DFT results

[derived from the RPA on formation and cohesion (on r²SCAN's orbitals)] NbPS [Immm]: mass-specific heat of formation −ΔHf/m from the RPA = 1.740 kJ/g